Computed values

Ge2 Ni2 Pt1 Rh1 (P4mm, No. 99) was studied in r2SCAN, where its energy above hull equals 0.0 meV/atom, its cohesive energy equals 5.11 eV/atom, its states at Fermi level equals 0.40 per eV per atom, its unenhanced Sommerfeld coefficient equals 5.64 mJ/(mol K²), its density equals 11.72 g/cm³ and its formation energy with spin-orbit coupling equals -0.394 eV/atom.

Within r2SCAN, Sc3Zn3Ga (Imm2) is found to have an energy above hull of 58 meV/atom, a cohesive energy of 3.20 eV/atom, a states at Fermi level of 0.59 per eV per atom, an unenhanced Sommerfeld coefficient of 9.80 mJ/(mol K²) and a density of 5.18 g/cm³.